DFT results

1. W2MoS6 (P-6m2): r2SCAN (remark: signs depend on the cell's orientation) second-harmonic coefficient (d22) -12.8 pm/V
2. C14H34B18CoOS4 (P1): r2SCAN+rVV10 shear modulus 7.0 GPa, Young's modulus 17.7 GPa, Poisson ratio 0.26, density 1.48 g/cm³, hydrostatic bulk modulus 12.2 GPa, universal anisotropy index 0.99